Calculated properties

Compound  Space group  Method  Remark  Result
amorphous Si27Sb8As7Se58  -  r²SCAN+rVV10  a learned potential made the glass  density 3.73 g/cm³
Sr₃ZnON₂  No. 123  r²SCAN+rVV10  -  density 4.86 g/cm³; energy relative to the most stable decomposition products 10 meV atom⁻¹; cohesive energy (E_coh) 4.26 eV atom⁻¹